Formula; Symmetry; Functional; Result
Zr2TcIr; Fm-3m; DFT (r2SCAN); "volume-specific absorption cross-section σ_abs/V of a small sphere in H₂O (400–700 nm) 8.8 μm²/μm³; volume-specific absorption cross-section σ_abs/V of a small sphere in H₂O (700–1350 nm) 4.3 μm²/μm³"
C6H8NO3P; P2_1, #4; r²SCAN+rVV10; "hole effective mass along the a axis 1.6 m_0; b-axis hole mass m_h,b 8.3 m_0; hole effective mass perpendicular to the ab plane 38 m_0"